Simulation summary

Task: estimate the r2SCAN meta-GGA result for UON (Pnma).
Answer: unit-cell volume (12 atoms) 145.6 Å³

Q: What does MACE-MPA-0 (machine-learned potential) give for InPbIO6 (P312)?
A: The volume of the conventional unit cell (9 atoms) is 141.1 Å³.

Task: estimate the HSE06 hybrid DFT result for In3BP4 (Amm2).
Answer: unit cell volume 347.6 Å³, number of atoms in the cell 16 and volume per atom 21.73 Å³

Q: What does BLYP give for Na2In2SiS6 (Cc)?
A: The volume of the conventional unit cell is 1219 Å³ and the number of formula units Z is 4.

Task: estimate the DFT (PBEsol) result for AuAlS2 (C2/m).
Answer: cell volume V 152.4 Å³, number of atoms in the cell 8 and volume per atom 19.05 Å³

Task: estimate the r2SCAN meta-GGA result for Ba4PbTe5 (I4/mmm).
Answer: conventional cell volume 846.7 Å³, number of atoms in the cell 20 and volume per atom 42.33 Å³

Q: What does vdW-DF-C09 give for Na2H2OS (Pm)?
A: The cell volume (Z = 1) is 83.10 Å³.

Task: estimate the CHGNet 0.3.0 (machine-learned potential) result for MgAl (Pmma).
Answer: conventional cell volume (4 atoms) 77.45 Å³

Q: What does BEEF-vdW give for Ti4GaSi (I422)?
A: The cell volume is 193.0 Å³, the number of atoms in the cell is 12 and the volume per atom is 16.08 Å³.

Q: What does r2SCAN meta-GGA give for SrAlZn2Ga (Imm2)?
A: The conventional cell volume (Z = 2) is 202.4 Å³.

Q: What does MACE-MPA-0 (machine-learned potential) give for Cd2HgSeTe2 (Cm)?
A: The volume of the conventional unit cell is 414.5 Å³ and the number of formula units Z is 2.

Task: estimate the DFT-LDA result for HfSe2 (R-3m).
Answer: unit cell volume (hexagonal axes, 9 atoms) 218.0 Å³ and volume per atom 24.23 Å³

Task: estimate the r2SCAN+D4 result for Ra2P (P-3m1).
Answer: unit cell volume 164.7 Å³, number of formula units Z 1 and volume per atom 54.89 Å³

Q: What does DFT-LDA give for LaYO3 (P21/m)?
A: The volume of the conventional unit cell (Z = 2) is 142.0 Å³ and the volume per atom is 14.20 Å³.

Task: estimate the DFT (PBE) result for GdRh (Pm-3m).
Answer: volume of the conventional unit cell 41.50 Å³ and number of formula units Z 1

Task: estimate the DFT (PBE) result for TaW6 (Fmmm).
Answer: conventional cell volume (Z = 4) 458.0 Å³ and volume per atom 16.36 Å³

Q: What does DFT (PBEsol) give for Fe2Co (P-6m2)?
A: The unit cell volume is 59.01 Å³ and the number of formula units Z is 2.

Task: estimate the r2SCAN+rVV10 result for LuAgSe2 (P2_12_12_1).
Answer: cell volume 375.2 Å³ and number of formula units Z 4

Q: What does optB88-vdW give for hafnium ditelluride (P-3m1)?
A: The cell volume V is 95.01 Å³ and the number of atoms in the cell is 3.

Task: estimate the DFT (PBEsol) result for FeIr7 (Fm-3m) (remark: not the ground state).
Answer: volume of the conventional unit cell (Z = 4) 441.1 Å³

Q: What does DFT (PBEsol) give for CaPd2P2 (I4/mmm)?
A: The unit cell volume (10 atoms) is 162.9 Å³ and the volume per atom is 16.29 Å³.

Q: What does r2SCAN meta-GGA give for YSc4InN6 (P2/m)?
A: The volume of the unit cell (12 atoms) is 146.4 Å³ and the volume per atom is 12.20 Å³.

Q: What does HSE06 hybrid DFT give for Na2In2GeSe6 (Cc)?
A: The conventional cell volume is 1312 Å³, the number of atoms in the cell is 44 and the volume per atom is 29.82 Å³.

Q: What does r2SCAN+U give for Cs4Cu6O5 (P-62c)?
A: The conventional cell volume (30 atoms) is 645.3 Å³ and the volume per atom is 21.51 Å³.